First-principles data

Pu2InSi in P4/mmm
functional: hybrid DFT (HSE06)
remark: not the ground state; doubtful: it relaxed to a cell whose proportions differ from the given one's by over 8%
volume of the conventional unit cell: 97.08 Å³
number of formula units Z: 1

SbBO3 in P-1
functional: PET-OMat-S+D3(BJ) (machine-learned potential)
volume of the conventional unit cell (Z = 2): 137.0 Å³

In4N3Sb in Pmm2
functional: DFT (PBEsol)
volume of the conventional unit cell: 150.9 Å³
number of atoms in the cell: 8

Y4AlAt5 in C2/m
functional: r²SCAN+rVV10
volume of the conventional unit cell (Z = 2): 725.0 Å³
volume per atom: 36.25 Å³

Mg2SnSiN4 in I-4
functional: hybrid DFT (HSE06)
volume of the conventional unit cell: 193.6 Å³
number of formula units Z: 2

hcp cadmium metal
functional: PET-MAD-S 1.6 (machine-learned potential)
volume of the conventional unit cell: 44.55 Å³
number of atoms in the cell: 2
volume per atom: 22.28 Å³

antimony thiophosphate in P21
functional: r²SCAN+rVV10
volume of the conventional unit cell: 295.8 Å³
number of formula units Z: 2

SrCaCu4 in Immm
functional: DFT (r2SCAN)
volume of the conventional unit cell (12 atoms): 248.2 Å³

Lu2Ni2Zn in Immm
functional: DFT (r2SCAN)
volume of the conventional unit cell: 171.1 Å³
number of atoms in the cell: 10

SbSe in Cm
functional: rev-vdW-DF2
volume of the conventional unit cell: 231.0 Å³
number of atoms in the cell: 8

antiperovskite Ce3InC
functional: DFT (r2SCAN)
volume of the conventional unit cell: 128.4 Å³
number of formula units Z: 1

Fe8Co2InSn in I4/mmm
functional: DFT (r2SCAN)
volume of the conventional unit cell: 315.9 Å³
number of atoms in the cell: 24
volume per atom: 13.16 Å³

CaMnSe2 in R-3m
functional: r²SCAN+rVV10
volume of the conventional unit cell (hexagonal axes): 272.0 Å³
number of atoms in the cell: 12

CuAuSn in F-43m
functional: DFT (r2SCAN)
volume of the conventional unit cell: 227.5 Å³
number of atoms in the cell: 12

Sc3Se2 in Pnma
functional: DFT (r2SCAN)
volume of the conventional unit cell (20 atoms): 399.6 Å³

C4H5F2NO2 in P21/c
functional: r²SCAN+D3(BJ)
volume of the conventional unit cell (Z = 4): 496.5 Å³